At the r2SCAN meta-GGA level, intermetallic Sr5In2Bi (#140) shows a density of electronic states at εF of 0.42 per eV per atom.